| compound | symmetry | case | method | remark | workfunction [eV] |
|---|---|---|---|---|---|
| Au2Ga2Sb(0001) | P63/mmc | 19.2 Å thick film | PBEsol+D3(BJ) | - | 4.19 |
| Mg6MnGa2(10-10) | P-62m | 13.9 Å thick film | HSE06 | not the ground state | 3.83 |
| Ta3Al(010) | Cmcm | 9.5 Å thick film | r2SCAN | - | 4.48 |
| AuCu3Sn2Bi2(11-20) | P3m1 | 6.4 Å thick film | HSE06 | - | 4.31 |
| AgCuNiSn(010) | Ama2 | 13.4 Å thick film | TASK | - | 4.12 |
| NiTe | - | 2D slab | r2SCAN | doubtful | 4.76 |
| LiSr2Fe2N3(111) | C2/c | - | r2SCAN | - | 2.25 |
| ScGe3(001) | Cmcm | 5.7 Å thick film | PBEsol | - | 4.25 |
| UCo | I213 | (110) surface, ending in U over UCo | r2SCAN | - | 3.37 |
| Sc3Ag2Ga4(001) | C2/m | 7.3 Å thick film | r²SCAN+rVV10 | - | 4.29 |
| SrIrP | P213 | (100) surface, ending in P over Sr | r2SCAN | - | 3.34 |
| RuRh4Al5(100) | P4/mmm | 5 Al termination above RuRh4 | r2SCAN | - | 3.68 |